First-principles data

Sc4NiRh2Pt (space group R-3m) | DFT (r2SCAN) | resistivity × MFP, worst axis: 16.3 ×10⁻¹⁶ Ω m²
orthorhombic Co1 Ni14 Ru1 (space group #38) | DFT (r2SCAN) | resistivity × MFP, worst axis: 12.1 ×10⁻¹⁶ Ω m² | degree of spin polarization of the current: 36 %
hexagonal Co1 Ni3 Rh3 (space group #176) | DFT (r2SCAN) | resistivity × MFP, worst axis: 11.6 ×10⁻¹⁶ Ω m² | degree of spin polarization of the current: 42 %
Co2Ge (space group P4/nmm) | DFT (r2SCAN) | resistivity × MFP, worst axis: 16.1 ×10⁻¹⁶ Ω m² | degree of spin polarization of the current: 69 %